{"compound": "N-terminated diamond(001) covered by TaB", "method": "r2SCAN with HSE06 band edges", "remark": "this method failed its lab check", "electron barrier [eV]": 3.57, "hole barrier [eV]": 1.73}